## ordered Ga₀.₁₂₅Al₀.₈₇₅N (Cm, No. 8)
r²SCAN results
rms displacement at 298 K (N, a): 0.059 Å
rms displacement at 298 K (N, b): 0.058 Å
rms displacement at 298 K (N, c): 0.059 Å

## Co(VO)2(PO4)2·4H2O (P-1)
r2SCAN+U results
rms displacement at 298 K (Co, a): 0.119 Å
rms displacement at 298 K (Co, b): 0.118 Å
rms displacement at 298 K (Co, c): 0.098 Å
rms displacement at 298 K (V, a): 0.069 Å
rms displacement at 298 K (V, b): 0.070 Å
rms displacement at 298 K (V, c): 0.078 Å

## AcTiAsO2 (Cmcm)
r²SCAN results
rms displacement at 298 K (Ac, a): 0.062 Å
rms displacement at 298 K (Ac, b): 0.064 Å
rms displacement at 298 K (Ac, c): 0.067 Å
rms displacement at 298 K (Ti, a): 0.130 Å
rms displacement at 298 K (Ti, b): 0.060 Å
rms displacement at 298 K (Ti, c): 0.087 Å

## beta-GaS (P6₃/mmc, No. 194)
r2SCAN+rVV10 results
rms displacement at 298 K (Ga, c): 0.113 Å
rms displacement at 298 K (Ga, perpendicular to c): 0.092 Å
rms displacement at 298 K (S, c): 0.115 Å
rms displacement at 298 K (S, perpendicular to c): 0.088 Å

## AlTa₂O₆ (P4₂/mnm, No. 136)
r²SCAN results
rms displacement at 298 K (Al, c): 0.057 Å
rms displacement at 298 K (Al, perpendicular to c): 0.060 Å
rms displacement at 298 K (Ta, c): 0.051 Å
rms displacement at 298 K (Ta, perpendicular to c): 0.055 Å
rms displacement at 298 K (O, c): 0.065 Å
rms displacement at 298 K (O, perpendicular to c): 0.069 Å

## Ca₂LaNbO₆ (Pc, No. 7)
r²SCAN results
rms displacement at 298 K (Ca, a): 0.085 Å
rms displacement at 298 K (Ca, b): 0.079 Å
rms displacement at 298 K (Ca, c): 0.093 Å
rms displacement at 298 K (La, a): 0.084 Å
rms displacement at 298 K (La, b): 0.079 Å
rms displacement at 298 K (La, c): 0.084 Å

## BaLaMnNbO₆ (P1, No. 1)
r2SCAN+U results
rms displacement at 298 K (Mn, a): 0.075 Å
rms displacement at 298 K (Mn, b): 0.077 Å
rms displacement at 298 K (Mn, c): 0.077 Å
rms displacement at 298 K (Nb, a): 0.062 Å
rms displacement at 298 K (Nb, b): 0.064 Å
rms displacement at 298 K (Nb, c): 0.063 Å

## rhombohedral Li₃Fe₂(PO₄)₃
r2SCAN+U results
rms displacement at 298 K (Li, c): 0.147 Å
rms displacement at 298 K (Li, perpendicular to c): 0.104 Å
rms displacement at 298 K (Fe, c): 0.072 Å
rms displacement at 298 K (Fe, perpendicular to c): 0.069 Å
rms displacement at 298 K (P, c): 0.069 Å
rms displacement at 298 K (P, perpendicular to c): 0.065 Å

## Mg₂SiO₄ (Fddd, No. 70)
r²SCAN results
rms displacement at 298 K (O, a): 0.089 Å
rms displacement at 298 K (O, b): 0.076 Å
rms displacement at 298 K (O, c): 0.084 Å

## alpha-Sr₂VO₄
r2SCAN+U results
rms displacement at 298 K (Sr, c): 0.066 Å
rms displacement at 298 K (Sr, perpendicular to c): 0.083 Å
rms displacement at 298 K (V, c): 0.070 Å
rms displacement at 298 K (V, perpendicular to c): 0.056 Å
rms displacement at 298 K (O, c): 0.081 Å
rms displacement at 298 K (O, perpendicular to c): 0.089 Å

## Ca3Cu2Zn2As4 (P-3m1)
r²SCAN results
rms displacement at 298 K (Ca, c): 0.093 Å
rms displacement at 298 K (Ca, perpendicular to c): 0.096 Å
rms displacement at 298 K (Cu, c): 0.113 Å
rms displacement at 298 K (Cu, perpendicular to c): 0.088 Å
rms displacement at 298 K (Zn, c): 0.111 Å
rms displacement at 298 K (Zn, perpendicular to c): 0.102 Å

## Ca3Mg2Cu2Sb4 (P-3m1)
r2SCAN+rVV10 results
rms displacement at 298 K (Sb, c): 0.103 Å
rms displacement at 298 K (Sb, perpendicular to c): 0.090 Å

## TbWB4 (Pbam)
r²SCAN results
rms displacement at 298 K (Tb, a): 0.051 Å
rms displacement at 298 K (Tb, b): 0.051 Å
rms displacement at 298 K (Tb, c): 0.050 Å
rms displacement at 298 K (W, a): 0.042 Å
rms displacement at 298 K (W, b): 0.041 Å
rms displacement at 298 K (W, c): 0.042 Å

## CaGa₂Te₄ (Cccm, No. 66)
r2SCAN+rVV10 results
rms displacement at 298 K (Te, a): 0.111 Å
rms displacement at 298 K (Te, b): 0.116 Å
rms displacement at 298 K (Te, c): 0.114 Å

## Sr₂Ca₃Sb₄ (P2₁/c, No. 14)
r2SCAN+rVV10 results
rms displacement at 298 K (Sb, a): 0.114 Å
rms displacement at 298 K (Sb, b): 0.104 Å
rms displacement at 298 K (Sb, c): 0.104 Å

## double perovskite La₂CoTiO₆
r2SCAN+U results
rms displacement at 298 K (Ti, a): 0.063 Å
rms displacement at 298 K (Ti, b): 0.065 Å
rms displacement at 298 K (Ti, c): 0.063 Å
rms displacement at 298 K (O, a): 0.082 Å
rms displacement at 298 K (O, b): 0.086 Å
rms displacement at 298 K (O, c): 0.084 Å

## ordered AlAs₀.₅P₀.₅ (I-42d, No. 122)
r²SCAN results
rms displacement at 298 K (Al, c): 0.087 Å
rms displacement at 298 K (Al, perpendicular to c): 0.087 Å
rms displacement at 298 K (As, c): 0.081 Å
rms displacement at 298 K (As, perpendicular to c): 0.081 Å
rms displacement at 298 K (P, c): 0.081 Å
rms displacement at 298 K (P, perpendicular to c): 0.082 Å

## KSrVO4 (P212121)
r²SCAN results
rms displacement at 298 K (V, a): 0.077 Å
rms displacement at 298 K (V, b): 0.079 Å
rms displacement at 298 K (V, c): 0.077 Å
rms displacement at 298 K (O, a): 0.115 Å
rms displacement at 298 K (O, b): 0.112 Å
rms displacement at 298 K (O, c): 0.114 Å

## C₆H₆N₉Na₃O₃ (P-62c, No. 190)
r2SCAN+rVV10 results
rms displacement at 298 K (N, c): 0.157 Å
rms displacement at 298 K (N, perpendicular to c): 0.113 Å
rms displacement at 298 K (H, c): 0.260 Å
rms displacement at 298 K (H, perpendicular to c): 0.173 Å

## BaLaAgTe2Se (Cmcm)
r2SCAN+rVV10 results
rms displacement at 298 K (Ag, a): 0.140 Å
rms displacement at 298 K (Ag, b): 0.132 Å
rms displacement at 298 K (Ag, c): 0.120 Å
rms displacement at 298 K (Ba, a): 0.101 Å
rms displacement at 298 K (Ba, b): 0.112 Å
rms displacement at 298 K (Ba, c): 0.123 Å

## ordered Ba₁.₅Sr₀.₅ZnWO₆ (R3m, No. 160)
r²SCAN results
rms displacement at 298 K (W, c): 0.058 Å
rms displacement at 298 K (W, perpendicular to c): 0.058 Å
rms displacement at 298 K (O, c): 0.093 Å
rms displacement at 298 K (O, perpendicular to c): 0.098 Å

## Sr₂OI₂ (Ibam, No. 72)
r2SCAN+rVV10 results
rms displacement at 298 K (I, a): 0.163 Å
rms displacement at 298 K (I, b): 0.142 Å
rms displacement at 298 K (I, c): 0.135 Å

## AgMgF6 (P-1)
r²SCAN results
rms displacement at 298 K (Ag, a): 0.084 Å
rms displacement at 298 K (Ag, b): 0.086 Å
rms displacement at 298 K (Ag, c): 0.082 Å
rms displacement at 298 K (Mg, a): 0.098 Å
rms displacement at 298 K (Mg, b): 0.102 Å
rms displacement at 298 K (Mg, c): 0.095 Å

## InO(OH) (Pmn21)
r²SCAN results
rms displacement at 298 K (H, a): 0.139 Å
rms displacement at 298 K (H, b): 0.121 Å
rms displacement at 298 K (H, c): 0.122 Å